{"compound": "ZrTaTe4", "space_group": "P-3m1", "method": "rev-vdW-DF2", "unit cell volume (6 atoms) [Å³]": 168.4}
{"compound": "orthorhombic RbKAuBi", "space_group": "#40", "method": "DFT-PBEsol", "cell volume (Z = 4) [Å³]": 581.5}